Calculated properties

We ran PBEsol on orthorhombic Mg₂CdZnSe₄ (Pmm2, orthorhombic) and found that its mean electron effective mass is 0.13 electron masses. We ran r2SCAN+rVV10 on cubic Cs₂NaLuAt₆ (Fm-3m, cubic) and found that its mean electron effective mass is 0.24 electron masses.